First-principles data

formula & space group & system & method & remark & result \\
\hline
KNa2YSi6O15 & Imma & N on O's site, site 8h at 0 0.12 0.41 & r2SCAN with HSE06 band edges & further charges may be stable & ZPL energy for electron capture by the 0 charge state 3.86 eV; lattice relaxation energy for electron capture by the 0 charge state 1.46 eV; average phonon energy for electron capture in charge state 0 87 meV; lower bound to the Huang-Rhys S factor for electron capture at a centre in charge state 0 16.8; classical barrier for nonradiative electron capture in the 0 charge state 0.99 eV; emission peak energy for radiative electron capture in charge state 0 2.40 eV \\
trigonal CsNO2 & P3121 & sodium substitutional on cesium & r2SCAN with HSE06 band edges & - & ZPL energy for electron capture by the +1 charge state 2.73 eV; lattice relaxation energy for electron capture by the +1 charge state 1.49 eV; average phonon energy for electron capture in charge state +1 121 meV; classical barrier for nonradiative electron capture in the +1 charge state 0.26 eV; emission peak energy for radiative electron capture in charge state +1 1.25 eV; spectral width of the emission at T = 300 K (e⁻ capture, initial q = +1) 1.01 eV \\
LaCuOS & P4/nmm & O on S's site & r2SCAN with HSE06 band edges & - & zero-phonon transition energy for hole capture by the q = -2 defect 1.73 eV; relaxation energy E_rel (hole capture, initial charge -2) 0.54 eV; mean phonon energy ħω for hole capture at q = -2 33 meV; lower limit on the Huang–Rhys factor for hole capture by a center of charge -2 16.5; classical barrier for nonradiative hole capture in charge state -2 0.65 eV; Eem (radiative h⁺ capture, initial charge -2) 1.18 eV \\
orthorhombic AuKS5 & Ibam & gold vacancy & r2SCAN with HSE06 band edges & From another starting structure this defect rearranged the whole cell, so a lower form exists, its energies are upper limits, and its levels may be wrong & ZPL energy for electron capture by the 0 charge state 1.48 eV; lattice relaxation energy for electron capture by the 0 charge state 0.72 eV; average phonon energy for electron capture in charge state 0 17 meV; lower bound to the Huang-Rhys S factor for electron capture at a centre in charge state 0 43.0; classical barrier for nonradiative electron capture in the 0 charge state 0.20 eV; emission peak energy for radiative electron capture in charge state 0 0.76 eV \\
monoclinic Al2Cs3Sb3 & P21/m & magnesium substitutional on aluminum & r2SCAN+rVV10 with HSE06 band edges & further charges may be stable & ZPL energy for electron capture by the 0 charge state 1.01 eV \\
BaB2Se4 & Cc & K on Ba's site & r2SCAN+rVV10 with HSE06 band edges & further charges may be stable & ZPL energy for electron capture by the 0 charge state 2.36 eV; lattice relaxation energy for electron capture by the 0 charge state 0.58 eV; average phonon energy for electron capture in charge state 0 36 meV; lower bound to the Huang-Rhys S factor for electron capture at a centre in charge state 0 16.2; classical barrier for nonradiative electron capture in the 0 charge state 1.38 eV; emission peak energy for radiative electron capture in charge state 0 1.78 eV \\
K2HfH6 & P-62m & interstitial H & r2SCAN with HSE06 band edges & - & ZPL energy for electron capture by the 0 charge state 2.47 eV; lattice relaxation energy for electron capture by the 0 charge state 0.68 eV; average phonon energy for electron capture in charge state 0 126 meV; classical barrier for nonradiative electron capture in the 0 charge state 1.17 eV; emission peak energy for radiative electron capture in charge state 0 1.79 eV; spectral width of the emission at T = 300 K (e⁻ capture, initial q = 0) 0.70 eV \\
rhombohedral GaInO4Zn & R3m & niobium substitutional on zinc & r2SCAN with HSE06 band edges & further charges may be stable & zero-phonon transition energy for hole capture by the q = +2 defect 2.37 eV; relaxation energy E_rel (hole capture, initial charge +2) 0.97 eV; mean phonon energy ħω for hole capture at q = +2 72 meV; lower limit on the Huang–Rhys factor for hole capture by a center of charge +2 13.5 \\
CaGeO3 garnet & - & oxygen self-interstitial & r2SCAN with HSE06 band edges & - & zero-phonon transition energy for hole capture by the q = -2 defect 2.86 eV; relaxation energy E_rel (hole capture, initial charge -2) 1.13 eV; mean phonon energy ħω for hole capture at q = -2 55 meV; lower limit on the Huang–Rhys factor for hole capture by a center of charge -2 20.5; classical barrier for nonradiative hole capture in charge state -2 0.67 eV; Eem (radiative h⁺ capture, initial charge -2) 1.74 eV \\
monoclinic BaN10Si7 & Pc & potassium substitutional on barium & r2SCAN with HSE06 band edges & further charges may be stable & ZPL energy for electron capture by the 0 charge state 4.23 eV; lattice relaxation energy for electron capture by the 0 charge state 0.86 eV; average phonon energy for electron capture in charge state 0 87 meV; lower bound to the Huang-Rhys S factor for electron capture at a centre in charge state 0 9.8; classical barrier for nonradiative electron capture in the 0 charge state 3.33 eV; emission peak energy for radiative electron capture in charge state 0 3.38 eV \\
HfAs2O7 & P21/c & N on O's site, site 4e at 0.46 0.07 0.36 & r2SCAN with HSE06 band edges & further charges may be stable & ZPL energy for electron capture by the 0 charge state 3.17 eV; lattice relaxation energy for electron capture by the 0 charge state 1.30 eV; average phonon energy for electron capture in charge state 0 63 meV; lower bound to the Huang-Rhys S factor for electron capture at a centre in charge state 0 20.4; emission peak energy for radiative electron capture in charge state 0 1.87 eV \\
K3Al2As3 & P21/m & Mg on Al's site & r2SCAN+rVV10 with HSE06 band edges & further charges may be stable & ZPL energy for electron capture by the 0 charge state 1.65 eV; lattice relaxation energy for electron capture by the 0 charge state 0.36 eV; average phonon energy for electron capture in charge state 0 26 meV; lower bound to the Huang-Rhys S factor for electron capture at a centre in charge state 0 13.8; classical barrier for nonradiative electron capture in the 0 charge state 1.15 eV; emission peak energy for radiative electron capture in charge state 0 1.29 eV \\
monoclinic Bi2F2O9Rb2Se3 & Cm & antisite fluorine on the oxygen sublattice, 2a (0.94, 0, 0.42) & r2SCAN with HSE06 band edges & further charges may be stable & zero-phonon transition energy for hole capture by the q = 0 defect 2.29 eV; relaxation energy E_rel (hole capture, initial charge 0) 1.38 eV; mean phonon energy ħω for hole capture at q = 0 40 meV; lower limit on the Huang–Rhys factor for hole capture by a center of charge 0 34.8; classical barrier for nonradiative hole capture in charge state 0 0.15 eV; Eem (radiative h⁺ capture, initial charge 0) 0.91 eV \\
15R-CSi & - & antisite silicon on the carbon sublattice, 3a (0, 0, 0.05) & r2SCAN with HSE06 band edges & - & ZPL energy for electron capture by the +1 charge state 2.27 eV; lattice relaxation energy for electron capture by the +1 charge state 0.25 eV; average phonon energy for electron capture in charge state +1 90 meV; lower bound to the Huang-Rhys S factor for electron capture at a centre in charge state +1 2.8; classical barrier for nonradiative electron capture in the +1 charge state 3.98 eV; emission peak energy for radiative electron capture in charge state +1 2.01 eV \\
Lu2WO6 & P212121 & C on O's site, site 4a at 0.18 0.64 0.82 & r2SCAN with HSE06 band edges & further charges may be stable & zero-phonon transition energy for hole capture by the q = +1 defect 2.62 eV; relaxation energy E_rel (hole capture, initial charge +1) 1.06 eV; mean phonon energy ħω for hole capture at q = +1 83 meV; lower limit on the Huang–Rhys factor for hole capture by a center of charge +1 12.8; classical barrier for nonradiative hole capture in charge state +1 0.58 eV; Eem (radiative h⁺ capture, initial charge +1) 1.57 eV \\
rhombohedral ClF6Na3Sn2 & R-3c & terbium substitutional on sodium, 12c site (0, 0, 0.18) & r2SCAN with HSE06 band edges & further charges may be stable & zero-phonon transition energy for hole capture by the q = +1 defect 2.61 eV; relaxation energy E_rel (hole capture, initial charge +1) 1.20 eV; mean phonon energy ħω for hole capture at q = +1 36 meV; lower limit on the Huang–Rhys factor for hole capture by a center of charge +1 33.7; classical barrier for nonradiative hole capture in charge state +1 0.41 eV; Eem (radiative h⁺ capture, initial charge +1) 1.41 eV \\
AgGaGeS4 & I-4 & N on S's site & r2SCAN with HSE06 band edges & - & ZPL energy for electron capture by the 0 charge state 1.99 eV; lattice relaxation energy for electron capture by the 0 charge state 0.35 eV; average phonon energy for electron capture in charge state 0 44 meV; emission peak energy for radiative electron capture in charge state 0 1.64 eV \\
orthorhombic Al2Ba2O5 & Imma & titanium substitutional on aluminum, 4a (0, 0, 0) & r2SCAN with HSE06 band edges & The perfect crystal gains by a distortion that a defect or a carrier set off in another calculation, so it is probably unstable at 0 K, and these numbers are for the undistorted form; Its formation energy is below zero at every Fermi level, so either the crystal takes up this defect in bulk, or a competing phase that would limit it isn't listed & zero-phonon transition energy for hole capture by the q = 0 defect 3.30 eV; relaxation energy E_rel (hole capture, initial charge 0) 1.20 eV; mean phonon energy ħω for hole capture at q = 0 62 meV; lower limit on the Huang–Rhys factor for hole capture by a center of charge 0 19.4; classical barrier for nonradiative hole capture in charge state 0 0.93 eV; Eem (radiative h⁺ capture, initial charge 0) 2.11 eV \\
cubic Hg3MgSe4 & P-43m & selenium self-interstitial & r2SCAN+rVV10 with HSE06 band edges & further charges may be stable & ZPL energy for electron capture by the +1 charge state 0.46 eV; lattice relaxation energy for electron capture by the +1 charge state 0.35 eV; average phonon energy for electron capture in charge state +1 20 meV; lower bound to the Huang-Rhys S factor for electron capture at a centre in charge state +1 17.7; classical barrier for nonradiative electron capture in the +1 charge state 0.01 eV \\
chalcopyrite AgGaTe2 & - & antisite tellurium on the gallium sublattice & r2SCAN+rVV10 with HSE06 band edges & - & zero-phonon transition energy for hole capture by the q = -1 defect 0.65 eV; relaxation energy E_rel (hole capture, initial charge -1) 0.21 eV; Eem (radiative h⁺ capture, initial charge -1) 0.44 eV; emission linewidth at 300 K for hole capture by the -1 charge state 0.25 eV \\
trigonal BaMg2P2 & P-3m1 & phosphorus vacancy & r2SCAN+rVV10 with HSE06 band edges & further charges may be stable & ZPL energy for electron capture by the +2 charge state 1.17 eV; lattice relaxation energy for electron capture by the +2 charge state 0.39 eV; average phonon energy for electron capture in charge state +2 27 meV; lower bound to the Huang-Rhys S factor for electron capture at a centre in charge state +2 14.8; classical barrier for nonradiative electron capture in the +2 charge state 0.39 eV; emission peak energy for radiative electron capture in charge state +2 0.78 eV \\
monoclinic SSe2 & C2 & fluorine substitutional on sulfur & r2SCAN+rVV10 with HSE06 band edges & - & zero-phonon transition energy for hole capture by the q = -1 defect 1.08 eV; relaxation energy E_rel (hole capture, initial charge -1) 0.33 eV; Eem (radiative h⁺ capture, initial charge -1) 0.75 eV; emission linewidth at 300 K for hole capture by the -1 charge state 0.31 eV \\
cubic Hg3MgS4 & P-43m & cerium substitutional on mercury & r2SCAN+rVV10 with HSE06 band edges & further charges may be stable & ZPL energy for electron capture by the +2 charge state 1.10 eV; lattice relaxation energy for electron capture by the +2 charge state 0.27 eV; average phonon energy for electron capture in charge state +2 37 meV; lower bound to the Huang-Rhys S factor for electron capture at a centre in charge state +2 7.3; classical barrier for nonradiative electron capture in the +2 charge state 0.63 eV; emission peak energy for radiative electron capture in charge state +2 0.83 eV \\
ZnSc2O4 & Fd-3m & Mg on Sc's site & r2SCAN with HSE06 band edges & further charges may be stable & ZPL energy for electron capture by the 0 charge state 4.12 eV; lattice relaxation energy for electron capture by the 0 charge state 1.18 eV; average phonon energy for electron capture in charge state 0 54 meV; lower bound to the Huang-Rhys S factor for electron capture at a centre in charge state 0 21.9; classical barrier for nonradiative electron capture in the 0 charge state 1.84 eV; emission peak energy for radiative electron capture in charge state 0 2.94 eV \\
tetragonal Be2STe & I-42d & vanadium substitutional on beryllium & r2SCAN with HSE06 band edges & further charges may be stable & ZPL energy for electron capture by the +1 charge state 1.85 eV; lattice relaxation energy for electron capture by the +1 charge state 0.29 eV; average phonon energy for electron capture in charge state +1 40 meV; lower bound to the Huang-Rhys S factor for electron capture at a centre in charge state +1 7.3; classical barrier for nonradiative electron capture in the +1 charge state 2.13 eV; emission peak energy for radiative electron capture in charge state +1 1.57 eV \\
La2MgGeO6 & R-3 & Er on La's site & r2SCAN with HSE06 band edges & - & ZPL energy for electron capture by the +1 charge state 5.33 eV; lattice relaxation energy for electron capture by the +1 charge state 1.35 eV; average phonon energy for electron capture in charge state +1 56 meV; lower bound to the Huang-Rhys S factor for electron capture at a centre in charge state +1 23.9; classical barrier for nonradiative electron capture in the +1 charge state 2.93 eV; emission peak energy for radiative electron capture in charge state +1 3.98 eV \\
SrAgAsO4 & Cmcm & Li on Sr's site & r2SCAN with HSE06 band edges & further charges may be stable & ZPL energy for electron capture by the 0 charge state 1.81 eV; average phonon energy for electron capture in charge state 0 51 meV; classical barrier for nonradiative electron capture in the 0 charge state 0.12 eV; emission peak energy for radiative electron capture in charge state 0 0.71 eV; spectral width of the emission at T = 300 K (e⁻ capture, initial q = 0) 0.64 eV \\
phenacite-type Ge3N4 & - & nitrogen vacancy, Wyck. 6h, x/a = 0.33, y/b = 0.3, z/c = 0.25 & r2SCAN with HSE06 band edges & - & zero-phonon transition energy for hole capture by the q = 0 defect 2.33 eV; relaxation energy E_rel (hole capture, initial charge 0) 1.17 eV; mean phonon energy ħω for hole capture at q = 0 39 meV; classical barrier for nonradiative hole capture in charge state 0 0.29 eV; Eem (radiative h⁺ capture, initial charge 0) 1.16 eV; emission linewidth at 300 K for hole capture by the 0 charge state 0.63 eV \\
orthorhombic Hf2MgO5 & Cmcm & lithium substitutional on magnesium & r2SCAN with HSE06 band edges & - & ZPL energy for electron capture by the 0 charge state 4.98 eV; lattice relaxation energy for electron capture by the 0 charge state 1.68 eV; average phonon energy for electron capture in charge state 0 53 meV; lower bound to the Huang-Rhys S factor for electron capture at a centre in charge state 0 31.7; classical barrier for nonradiative electron capture in the 0 charge state 1.61 eV; emission peak energy for radiative electron capture in charge state 0 3.30 eV \\
monoclinic BLi3O3 & P21/c & germanium substitutional on boron & r2SCAN with HSE06 band edges & further charges may be stable & zero-phonon transition energy for hole capture by the q = -1 defect 4.02 eV; relaxation energy E_rel (hole capture, initial charge -1) 1.45 eV; mean phonon energy ħω for hole capture at q = -1 73 meV; lower limit on the Huang–Rhys factor for hole capture by a center of charge -1 19.9; Eem (radiative h⁺ capture, initial charge -1) 2.56 eV \\
cubic As7Ga8P & F-43m & interstitial hydrogen atom & r2SCAN with HSE06 band edges & - & ZPL energy for electron capture by the 0 charge state 0.87 eV; lattice relaxation energy for electron capture by the 0 charge state 1.11 eV \\
monoclinic CaO21P6Ta2 & C2/m & antisite calcium on the tantalum sublattice, at (x, y, z) = (0, 0.24, 0), Wyckoff 4g & r2SCAN with HSE06 band edges & further charges may be stable & zero-phonon transition energy for hole capture by the q = -3 defect 2.43 eV; relaxation energy E_rel (hole capture, initial charge -3) 0.48 eV; mean phonon energy ħω for hole capture at q = -3 98 meV; lower limit on the Huang–Rhys factor for hole capture by a center of charge -3 4.8; classical barrier for nonradiative hole capture in charge state -3 2.00 eV; Eem (radiative h⁺ capture, initial charge -3) 1.95 eV \\